PET-OMAD-S (machine-learned potential) gives alpha-CdSO4 (Pmn21) (at 2 GPa) (remark: without LO-TO splitting) a top zone-centre optical mode of 1118 cm-1.
r²SCAN+rVV10 predicts that monoclinic Fr$_{2}$(OH)Cl (P2$_{1}$/m, No. 11) has a first-neighbor distance r(O–H) of 0.97 angstrom, a first-neighbor distance r(Fr–O) of 2.89 angstrom and a first-neighbor distance r(H–Cl) of 3.17 angstrom.
r²SCAN + SOC predicts that hexagonal Ca(SeH)I (P6$_{3}$mc, No. 186) has a spin splitting of the valence band of 0.00 meV and a SOC-induced conduction-band spin splitting of 0.00 meV.
r²SCAN+U gives BaCo3(CO3)4 (R3) a K/μ of 2.59, a longitudinal elastic wave velocity (v$_{l}$) of 5.69 km/s, a S-wave velocity V$_{S}$ of 2.87 km/s, a mean acoustic wave velocity of 3.22 km/s, a Debye temp. of 431 K and a minimum lattice thermal conductivity κ$_{min}$ of 1.3 W/mK.
r²SCAN+rVV10 predicts that tetragonal CaBi$_{2}$ (I4$_{1}$/amd, No. 141) has a L* (CIELAB colour) of 83, a CIE 1976 a* coordinate of 0.00, a colour coordinate b* of 5 and a CIELAB chroma C* of 5.
PBEsol predicts that orthorhombic SrRhO$_{3}$ has a magnetic moment of 0.00 μB per atom.
r2SCAN predicts that Sr2IrAgC (P4/mmm) has an Ir 5d orbital occupancy per atom of 8.0, an iridium 5d band centre (filled states only, Fermi level at zero) of -2.55 eV, an Ag 4d orbital occupancy per atom of 9.9, a silver 4d band centre (filled states only, Fermi level at zero) of -4.80 eV, a C 2p orbital occupancy per atom of 3.6 and a carbon 2p band centre (filled states only, Fermi level at zero) of -3.19 eV.
r²SCAN+rVV10 predicts that monoclinic Rb$_{2}$LaUSe$_{4}$ (P2/m, No. 10) has a hull distance of 1 meV atom⁻¹, a cohesive energy of 4.69 eV atom⁻¹, a ρ of 5.45 g/cm^3 and a formation energy E$_{f}$ calculated with spin–orbit coupling (SOC) of -1.835 eV atom⁻¹.